Simulation summary

compound & symmetry & method & result \\
\hline
triclinic C$_{26}$H$_{20}$N$_2$O$_2$S$_4$ & No. 2 & r2SCAN+rVV10 & mean Bader atomic volume of carbon 9.6 Å³; mean Bader atomic volume of hydrogen 6.8 Å³; mean Bader atomic volume of oxygen 18.8 Å³; mean Bader atomic volume of nitrogen 10.5 Å³; mean Bader atomic volume of sulfur 27.6 Å³ \\
triclinic Ni$_5$O$_{16}$P$_4$ & No. 2 & r2SCAN+U & mean Bader atomic volume of nickel 9.0 Å³; mean Bader atomic volume of phosphorus 2.8 Å³; mean Bader atomic volume of oxygen 14.2 Å³ \\
tetragonal Ru$_2$V$_5$W & No. 139 & r²SCAN & mean Bader atomic volume of vanadium 10.5 Å³; mean Bader atomic volume of tungsten 19.7 Å³; mean Bader atomic volume of ruthenium 18.1 Å³ \\
monoclinic Al$_2$B$_2$Na$_2$O$_7$ & No. 9 & r²SCAN & mean Bader atomic volume of sodium 8.8 Å³; mean Bader atomic volume of aluminum 3.5 Å³; mean Bader atomic volume of boron 1.6 Å³; mean Bader atomic volume of oxygen 17.4 Å³ \\
cubic P$_4$Pa$_3$ & No. 220 & r²SCAN & mean Bader atomic volume of protactinium 19.5 Å³; mean Bader atomic volume of phosphorus 21.0 Å³ \\
hexagonal Sb$_3$Sn$_3$Y$_{10}$ & No. 189 & r²SCAN & mean Bader atomic volume of yttrium 20.3 Å³; mean Bader atomic volume of tin 41.5 Å³; mean Bader atomic volume of antimony 40.8 Å³ \\
tetragonal C$_{16}$H$_4$AgCl$_4$N$_8$ & No. 88 & r2SCAN+rVV10 & mean Bader atomic volume of silver 19.0 Å³; mean Bader atomic volume of carbon 8.0 Å³; mean Bader atomic volume of nitrogen 17.3 Å³; mean Bader atomic volume of hydrogen 5.1 Å³; mean Bader atomic volume of chlorine 29.9 Å³ \\
rhombohedral CuInTe$_2$ & No. 160 & r2SCAN+rVV10 & mean Bader atomic volume of copper 17.5 Å³; mean Bader atomic volume of indium 24.7 Å³; mean Bader atomic volume of tellurium 38.4 Å³ \\